cubic TaO [Pm-3m], plane: (1 1 1), along: 1 -1 0 | r²SCAN | τ_ideal 33.4 GPa | shear strain γ at the maximum of the stress–strain curve 25 %